{"compound": "Ni2PdF6", "space_group": "P42/mnm", "method": "r²SCAN+U shifted to the HSE06 gap", "zero-frequency electronic refractive index": 1.62, "electronic dielectric constant": 2.64, "refractive index at 589 nm": 1.64, "long-wavelength birefringence": 0.028, "birefringence at 589 nm": 0.029, "reciprocal dispersive power": 41}
{"compound": "Ag2Hf(PO4)2", "space_group": "P-3", "method": "r²SCAN shifted to the HSE06 gap", "zero-frequency electronic refractive index": 1.73, "electronic dielectric constant": 2.99, "refractive index at 589 nm": 1.75, "long-wavelength birefringence": 0.009, "birefringence at 589 nm": 0.010, "reciprocal dispersive power": 51}
{"compound": "Ba2PrPaO6", "space_group": "P2_1/c, monoclinic", "method": "r²SCAN shifted to the HSE06 gap", "zero-frequency electronic refractive index": 1.93, "electronic dielectric constant": 3.74, "refractive index at 589 nm": 1.96, "long-wavelength birefringence": 0.017, "birefringence at 589 nm": 0.019, "reciprocal dispersive power": 43}
{"compound": "NaLaScNbO6", "space_group": "C2/m, monoclinic", "method": "r²SCAN shifted to the HSE06 gap", "zero-frequency electronic refractive index": 2.06, "electronic dielectric constant": 4.26, "refractive index at 589 nm": 2.11, "long-wavelength birefringence": 0.040, "birefringence at 589 nm": 0.044, "reciprocal dispersive power": 31}
{"compound": "K2RhF6", "space_group": "P-3m1", "method": "r²SCAN shifted to the HSE06 gap", "zero-frequency electronic refractive index": 1.63, "electronic dielectric constant": 2.66, "refractive index at 589 nm": 1.70, "long-wavelength birefringence": 0.046, "birefringence at 589 nm": 0.101, "direct absorption onset at α = 1 μm⁻¹ [eV]": 2.36}
{"compound": "C8H12Cl2N2O2", "space_group": "P-1, triclinic", "method": "r²SCAN+rVV10 shifted to the HSE06 gap", "zero-frequency electronic refractive index": 1.67, "electronic dielectric constant": 2.77, "refractive index at 589 nm": 1.69, "long-wavelength birefringence": 0.136, "birefringence at 589 nm": 0.148, "reciprocal dispersive power": 43}
{"compound": "SrCuPuSe3", "space_group": "Cmcm", "method": "r²SCAN+rVV10 shifted to the HSE06 gap", "zero-frequency electronic refractive index": 2.70, "electronic dielectric constant": 7.32, "refractive index at 589 nm": 2.69, "long-wavelength birefringence": 0.187, "birefringence at 589 nm": 0.535, "direct absorption onset at α = 1 μm⁻¹ [eV]": 1.48}
{"compound": "PbEuI4", "space_group": "C2/m, monoclinic", "method": "r²SCAN+rVV10 shifted to the HSE06 gap", "zero-frequency electronic refractive index": 2.07, "electronic dielectric constant": 4.30, "refractive index at 589 nm": 2.15, "long-wavelength birefringence": 0.056, "birefringence at 589 nm": 0.076, "direct absorption onset at α = 1 μm⁻¹ [eV]": 3.15}